Simulation summary

Task: estimate the r²SCAN+rVV10 with HSE06 band edges result for In2Se3-up on PbI2 (remark: this method failed a lab check: barrier for holes).
Answer: ΔE<sub>v</sub> (PbI<sub>2</sub> relative to In<sub>2</sub>Se<sub>3</sub>-up) 0.0590 eV

Task: estimate the DFT (r2SCAN) result for Ag3 Ba1 Sn2 (space group C2/m).
Answer: formation energy from the elements -0.30 eV atom⁻¹

Q: What does DFT (r2SCAN) give for Al8 Ir2 Si1 (space group C2/m)?
A: The Ir 5d partial density of states at the Fermi level per eV per Ir atom is 0.14, the Al 3p partial density of states at the Fermi level per eV per Al atom is 0.16 and the Si 3p partial density of states at the Fermi level per eV per Si atom is 0.25.

Q: What does r²SCAN+rVV10 give for Ba2Y2AsP (space group Imma) (on the lattice of Ba2Sc2AsP)?
A: The computed bandgap is 0.00 eV.

Q: What does r²SCAN+rVV10 give for perovskite barium zirconium sulfide (space group Pnma) (remark: without LO-TO splitting)?
A: The highest Γ-point phonon frequency is 428 1/cm.

Q: What does DFT-PBEsol give for In1 Pd3 Sr2 (space group R-3m)?
A: The computed bandgap is 0.00 eV.

Task: estimate the DFT-PBEsol result for Cd1 Pb1 S1 Se3 Sn2 (space group Cm).
Answer: cell volume per atom 25.3 A^3/atom

Task: estimate the vdW-DF2 result for ordered Ga<sub>0.25</sub>Al<sub>0.75</sub>P<sub>0.25</sub>As<sub>0.75</sub> (space group Cm) ((010) biaxial strain, ε = -1%).
Answer: E<sub>strain</sub> 2.095 meV/atom and average in-plane normal stress (+ tensile, − compressive) -1.373 GPa

Task: estimate the r²SCAN+rVV10 result for La5C2Br9 (space group Pnma).
Answer: ⟨V<sub>Bader</sub>⟩(La) 22.3 Å³, ⟨V<sub>Bader</sub>⟩(C) 14.9 Å³ and ⟨V<sub>Bader</sub>⟩(Br) 35.5 Å³

Q: What does hybrid DFT (HSE06) give for Br4 Ca1 Ge1 (space group C2/m)?
A: The computed bandgap is 3.38 eV.

Task: estimate the DFT (r2SCAN) result for barium molybdate (space group C2/m).
Answer: computed bandgap 4.29 eV
Experiment gives BaMoO4 (scheelite, I41/a) an optical gap of 4.3 eV (powder, solid-state synthesis at 900 C, crystallite size 154 nm, UV-Vis absorption).

Task: estimate the DFT (r2SCAN) result for Al3 Nb5 (space group I4/mcm).
Answer: average interband ε₂ between 800 and 2500 nm 43

Q: What does r²SCAN+rVV10 give for anti-ReO3 copper nitride?
A: The formation energy from the elements is 0.25 eV atom⁻¹.
In experiments on Cu3N (Pm-3m), the formation enthalpy is 18 kcal/mol (298 K).

Task: estimate the DFT (r2SCAN) result for Cd1 Na1 O4 V1 (space group Cmcm).
Answer: rigidity modulus 35.8 GPa, Young's modulus (Y) 95.0 GPa, Poisson ratio 0.33, density 4.44 g cm⁻³, bulk modulus under hydrostatic loading 90.7 GPa and A<sub>U</sub> 0.33

Q: What does r²SCAN + SOC give for As1 La1 Sr1 Te1 (space group R3m) (remark: The undoped crystal's own electrons and holes change the coefficient by 10 μV/K or more up to 10¹⁸ per cm³ at 900 K, and the second set's often at heavier doping and lower temperature too. Those values hang on the gap, and on giving electrons and holes the same relaxation time. r2SCAN usually makes a gap too narrow. HSE06 gives these bands a gap of 1.12 eV)?
A: The σ<sub>a</sub>/τ (undoped, 600 K) is 0.00048 ×10¹⁸ per Ω m s, the σ<sub>a</sub>/τ (undoped, 900 K) is 0.022 ×10¹⁸ per Ω m s, the undoped electrical conductivity over relaxation time along the c axis at 600 K is 0.00049 ×10¹⁸ per Ω m s and the undoped electrical conductivity over relaxation time along the c axis at 900 K is 0.022 ×10¹⁸ per Ω m s.

Q: What does r²SCAN+rVV10 give for Li1 S6 Ti3 (space group P-3m1)?
A: The rigidity modulus is 34.9 GPa, the Young's modulus (Y) is 84.8 GPa, the Poisson ratio is 0.21, the density is 3.20 g cm⁻³, the bulk modulus under hydrostatic loading is 43.4 GPa and the A<sub>U</sub> is 2.4.